Zr2Rh3In2 in R-3m / r2SCAN meta-GGA / E_hull 36 meV/atom / E_coh per atom 5.41 eV atom⁻¹ / DOS at the Fermi level 0.29 per eV per atom / bare electronic specific heat coefficient γ 4.76 mJ/(mol K²) / crystallographic density Dx 9.09 g/cm^3
MgCo₂(PO₄)₂ in No. 14 / r²SCAN+U / S_vib at 50 K 12 J/(mol K) / S_vib at 100 K 48 J/(mol K) / S_vib at 200 K 135 J/(mol K) / S_vib at 298 K 212 J/(mol K) / S_vib at 600 K 389 J/(mol K) / S_vib at 1000 K 540 J/(mol K)
Fe6Ti4O15 in P-1 / harmonic phonons (r²SCAN+U, with PBEsol+U's Born charges) / phonon entropy at 298 K calculated with r²SCAN+U 442 J/(mol K) / phonon heat capacity at 298 K in the harmonic approximation (r2SCAN+U) 478 J/(mol K) / lowest phonon frequency at cell-doubling wave vectors (r2SCAN+U, negative if imaginary) 62 cm⁻¹ / high-to-low edge ratio of the lowest vibrational band gap in r2SCAN with a Hubbard U correction (1 if no gap exists) 1 / highest Γ-point phonon frequency without LO-TO splitting (r2SCAN+U) 724 cm⁻¹ / imaginary soft-mode frequency from r2SCAN with a Hubbard U correction (most negative value, 0 if none) 0 cm⁻¹
SrAgSb in No. 189 / r²SCAN+rVV10 / E_hull 57 meV/atom / E_coh per atom 3.45 eV atom⁻¹ / DOS at the Fermi level 0.003 per eV per atom / bare electronic specific heat coefficient γ 0.024 mJ/(mol K²) / crystallographic density Dx 6.53 g/cm^3 / formation energy E_f calculated with spin–orbit coupling (SOC) -0.812 eV atom⁻¹
ScRhAs in No. 62 / r2SCAN meta-GGA / E_hull 5 meV/atom / E_coh per atom 5.32 eV atom⁻¹ / DOS at the Fermi level 0.73 per eV per atom / bare electronic specific heat coefficient γ 5.16 mJ/(mol K²) / crystallographic density Dx 7.53 g/cm^3
La₂GaSi₃ in No. 25 / r2SCAN meta-GGA / E_hull 27 meV/atom / E_coh per atom 4.85 eV atom⁻¹ / DOS at the Fermi level 0.55 per eV per atom / bare electronic specific heat coefficient γ 7.74 mJ/(mol K²) / crystallographic density Dx 5.41 g/cm^3
a-SiO₂-TiO₂-TeO₂ (molar ratio 34:7:59) / r²SCAN+rVV10 (remark: a learned potential made the glass) / phonon entropy at 300 K 2.44 k_B per atom / zero-point energy 77.0 meV/atom
VCo₃Be₂ in No. 63 / r²SCAN, harmonic / upper-to-lower edge frequency ratio of the lowest phonon band gap (r2SCAN, 1 if no gap) 1.27 / r2SCAN ZPE 60.9 meV/atom / r²SCAN-calculated S_vib at 298 K 109.2 J/(mol K)
Co3MnO8 in P63mc / r²SCAN+U / Cv (T = 50 K) 11 J/(mol K) / Cv (T = 100 K) 47 J/(mol K) / Cv (T = 200 K) 139 J/(mol K) / Cv (T = 298 K) 202 J/(mol K) / Cv (T = 600 K) 269 J/(mol K) / Cv (T = 1000 K) 288 J/(mol K)
BaCu₅In in No. 119 / r2SCAN meta-GGA / E_hull 204 meV/atom / E_coh per atom 3.38 eV atom⁻¹ / DOS at the Fermi level 0.32 per eV per atom / bare electronic specific heat coefficient γ 5.32 mJ/(mol K²) / crystallographic density Dx 7.84 g/cm^3
CaZnAs₂ in No. 129 / r2SCAN meta-GGA / E_hull 61 meV/atom / E_coh per atom 3.10 eV atom⁻¹ / DOS at the Fermi level 0.17 per eV per atom / bare electronic specific heat coefficient γ 1.60 mJ/(mol K²) / crystallographic density Dx 5.07 g/cm^3
AgIn₅S₈ in No. 111 / r²SCAN+rVV10 / S_vib at 50 K 83 J/(mol K) / S_vib at 100 K 189 J/(mol K) / S_vib at 200 K 361 J/(mol K) / S_vib at 298 K 484 J/(mol K) / S_vib at 600 K 717 J/(mol K) / S_vib at 1000 K 892 J/(mol K)
ScRuPtSn in No. 119 / PBEsol+DMFT / electronic specific-heat coefficient γ 2.600 mJ/(mol K²)
Nb₃B₂ in No. 127 / PBEsol+DMFT / electronic specific-heat coefficient γ 3.645 mJ/(mol K²)
antiperovskite Ca₃GeN / r2SCAN meta-GGA / E_hull 0.0 meV/atom / E_coh per atom 3.85 eV atom⁻¹ / DOS at the Fermi level 0.59 per eV per atom / bare electronic specific heat coefficient γ 6.90 mJ/(mol K²) / crystallographic density Dx 3.12 g/cm^3
Ho₂SbO₂ in No. 139 / r2SCAN meta-GGA (remark: 4f levels left out) / E_hull 0.0 meV/atom / DOS at the Fermi level 0.12 per eV per atom / bare electronic specific heat coefficient γ 1.45 mJ/(mol K²) / crystallographic density Dx 8.38 g/cm^3 / formation energy E_f calculated with spin–orbit coupling (SOC) -3.023 eV atom⁻¹
Ca₂InBi₆ in No. 12 / r²SCAN+rVV10 / E_hull 121 meV/atom / E_coh per atom 2.82 eV atom⁻¹ / DOS at the Fermi level 0.43 per eV per atom / bare electronic specific heat coefficient γ 9.09 mJ/(mol K²) / crystallographic density Dx 8.65 g/cm^3 / formation energy E_f calculated with spin–orbit coupling (SOC) -0.346 eV atom⁻¹
MnFe₂ in No. 63 / PBEsol+DMFT / electronic specific-heat coefficient γ 12.933 mJ/(mol K²)
Cs₂RbAs in No. 194 / r²SCAN+rVV10 / Cv (T = 50 K) 76.0 J/(mol K) / Cv (T = 100 K) 92.8 J/(mol K) / Cv (T = 200 K) 98.0 J/(mol K) / Cv (T = 298 K) 98.8 J/(mol K) / Cv (T = 600 K) 99.6 J/(mol K) / Cv (T = 1000 K) 99.6 J/(mol K)
MgPtPd2 in P4/mmm, -2% biaxial strain in the (001) plane / PBEsol+DMFT / electronic specific-heat coefficient γ 8.272 mJ/(mol K²)
ordered Ba₀.₅Ca₁.₅Ni in No. 12 / r²SCAN+rVV10 / E_hull 59 meV/atom / E_coh per atom 3.12 eV atom⁻¹ / DOS at the Fermi level 0.68 per eV per atom / bare electronic specific heat coefficient γ 4.77 mJ/(mol K²) / crystallographic density Dx 3.29 g/cm^3
Ba₈SnGe₂ in No. 12 / r2SCAN meta-GGA / E_hull 87 meV/atom / E_coh per atom 2.95 eV atom⁻¹ / DOS at the Fermi level 0.38 per eV per atom / bare electronic specific heat coefficient γ 9.9 mJ/(mol K²) / crystallographic density Dx 4.65 g/cm^3 / formation energy E_f calculated with spin–orbit coupling (SOC) -0.472 eV atom⁻¹
FeGeOS in No. 19 / PBEsol+DMFT / electronic specific-heat coefficient γ 16.816 mJ/(mol K²)
Ti₄Ru₄C₃N in No. 107 / PBEsol+DMFT / electronic specific-heat coefficient γ 18.32 mJ/(mol K²)
La₂PtCu₅ in No. 63 / r2SCAN meta-GGA / E_hull 59 meV/atom / E_coh per atom 4.49 eV atom⁻¹ / DOS at the Fermi level 0.50 per eV per atom / bare electronic specific heat coefficient γ 9.36 mJ/(mol K²) / crystallographic density Dx 8.93 g/cm^3 / formation energy E_f calculated with spin–orbit coupling (SOC) -0.355 eV atom⁻¹
MgPtSe2 in Immm / r²SCAN+rVV10 / E_hull 168 meV/atom / E_coh per atom 4.09 eV atom⁻¹ / DOS at the Fermi level 0.06 per eV per atom / bare electronic specific heat coefficient γ 0.52 mJ/(mol K²) / crystallographic density Dx 6.94 g/cm^3 / formation energy E_f calculated with spin–orbit coupling (SOC) -0.743 eV atom⁻¹
MgTi₅Mn₄ in No. 123 / r2SCAN meta-GGA / E_hull 28 meV/atom / E_coh per atom 3.88 eV atom⁻¹ / DOS at the Fermi level 0.57 per eV per atom / bare electronic specific heat coefficient γ 13.5 mJ/(mol K²) / crystallographic density Dx 5.43 g/cm^3
Fr2NaMgF6 in Fm-3m / r2SCAN meta-GGA / E_hull 36 meV/atom / DOS at the Fermi level 1.04 per eV per atom / bare electronic specific heat coefficient γ 24.4 mJ/(mol K²) / crystallographic density Dx 6.02 g/cm^3 / formation energy E_f calculated with spin–orbit coupling (SOC) -2.919 eV atom⁻¹
BeB₂O₄ in No. 9 / r²SCAN, quasi-harmonic to first order, at constant pressure, with the electrons' part, if any / r2SCAN-calculated heat capacity Cp at 300 K 80.5 J/(mol K)
Ca2Ir4GaP3 in P-4m2 / r2SCAN meta-GGA / E_hull 67 meV/atom / E_coh per atom 5.45 eV atom⁻¹ / DOS at the Fermi level 0.27 per eV per atom / bare electronic specific heat coefficient γ 6.5 mJ/(mol K²) / crystallographic density Dx 10.27 g/cm^3 / formation energy E_f calculated with spin–orbit coupling (SOC) -0.864 eV atom⁻¹
Rb2Mg2S3 in C2/m / r²SCAN, harmonic / upper-to-lower edge frequency ratio of the lowest phonon band gap (r2SCAN, 1 if no gap) 1.1 / r2SCAN ZPE 33.9 meV/atom / r²SCAN-calculated S_vib at 298 K 245.0 J/(mol K)
Pt4Cu3Ga in P4/mmm / r2SCAN meta-GGA / E_hull 13 meV/atom / E_coh per atom 5.00 eV atom⁻¹ / DOS at the Fermi level 0.18 per eV per atom / bare electronic specific heat coefficient γ 3.44 mJ/(mol K²) / crystallographic density Dx 15.88 g/cm^3 / formation energy E_f calculated with spin–orbit coupling (SOC) -0.322 eV atom⁻¹